Calculated properties

- BiCu<sub>8</sub>Ga<sub>7</sub>O<sub>16</sub> (C2/m): r²SCANh net magnetic moment 0.00 μB/formula unit
- Cs<sub>3</sub>PbCu<sub>4</sub>(SO<sub>4</sub>)<sub>8</sub> (P1): r²SCAN+U (remark: the magnetic order is undecided) net magnetic moment 3.00 μB/formula unit
- EuIn<sub>2</sub>Al<sub>2</sub> (Imm2): DFT-PBEsol (remark: another spin order may be lower) net magnetic moment 6.96 μB/formula unit
- Y<sub>2</sub>PtZn<sub>16</sub> (R3m): r²SCAN+rVV10 net magnetic moment 0.00 μB/formula unit
- Sr<sub>3</sub>Si<sub>5</sub> (P-62m): DFT-PBE net magnetic moment 0.00 μB/formula unit
- Co<sub>5</sub>Ge (P2/m): DFT-PBEsol (remark: doubtful: it relaxed to a cell whose proportions differ from the given one's by over 8%; another spin order may be lower) net magnetic moment 6.09 μB/formula unit
- Si<sub>7</sub>C (P-43m): B3LYP net magnetic moment 0.00 μB/formula unit
- Na<sub>3</sub>Cr<sub>2</sub>TiTe<sub>6</sub> (C2/m): r²SCAN+rVV10 net magnetic moment 7.00 μB/formula unit
- MoNi<sub>12</sub>Cu<sub>3</sub> (P4/mmm): DFT (r2SCAN) net magnetic moment 0.00 μB/formula unit
- Ag2GeS3 (Cmc21): hybrid DFT (HSE06) net magnetic moment 0.00 μB/formula unit
- Mn2InGa (P4/mmm): WC (remark: another spin order may be lower) net magnetic moment 4.94 μB/formula unit
- Ti<sub>2</sub>MoFe<sub>6</sub> (I4<sub>1</sub>/amd): DFT (r2SCAN) net magnetic moment 12.62 μB/formula unit
- Sc2Pt5In4 (P-3m1): DFT (r2SCAN) net magnetic moment 0.00 μB/formula unit
- Li2TaOsO6 (R3): DFT-PBE (remark: other calculations of this phase find no net moment) net magnetic moment 2.12 μB/formula unit
- Ti<sub>6</sub>C<sub>5</sub> (C2/m): r²SCAN+rVV10 net magnetic moment 0.00 μB/formula unit
- Li<sub>8</sub>Pb<sub>3</sub> (R-3m): DFT (r2SCAN) net magnetic moment 0.00 μB/formula unit
- MnFeO3(OH) (P21): r²SCAN+U net magnetic moment 0.00 μB/formula unit
- Co<sub>9</sub>O<sub>10</sub> (P2): r²SCAN+U net magnetic moment 0.00 μB/formula unit
- vanadium(IV) telluride (P6<sub>3</sub>mc): BEEF-vdW (remark: doubtful; another spin order may be lower) net magnetic moment 1.20 μB/formula unit
- SrVO2H (P4/mmm): hybrid DFT (HSE06) net magnetic moment 0.00 μB/formula unit
- Sr<sub>2</sub>CeOsO<sub>6</sub> (P2<sub>1</sub>/c): DFT (r2SCAN) net magnetic moment 0.00 μB/formula unit
- FePt<sub>2</sub>Ni<sub>9</sub> (P4/mmm): DFT-PBEsol net magnetic moment 9.58 μB/formula unit
- LiMoP2O7 (P21): r²SCAN+U net magnetic moment 3.00 μB/formula unit
- BaLaTe<sub>4</sub> (Pmma): DFT (r2SCAN) net magnetic moment 0.00 μB/formula unit
- MnTe (Fm-3m): DFT (r2SCAN) (remark: not the ground state) net magnetic moment 4.77 μB/formula unit
- Ca4GeBi (C2/c): DFT (r2SCAN) net magnetic moment 0.38 μB/formula unit
- YScB4 (Pmmm): DFT (r2SCAN) net magnetic moment 0.00 μB/formula unit
- LaPdCo<sub>4</sub> (Cmmm): DFT-PBEsol (remark: another spin order may be lower) net magnetic moment 5.75 μB/formula unit
- Ag6GeO4(SO4) (I41/amd): hybrid DFT (HSE06) net magnetic moment 0.00 μB/formula unit
- TiNi<sub>14</sub>Al (P4/mmm): DFT (r2SCAN) net magnetic moment 6.74 μB/formula unit
- AgRhS<sub>2</sub> (R-3m): r²SCAN+rVV10 net magnetic moment 0.00 μB/formula unit
- Sc<sub>16</sub>SnSi<sub>15</sub>O<sub>56</sub> (R-3c): DFT (r2SCAN) net magnetic moment 0.00 μB/formula unit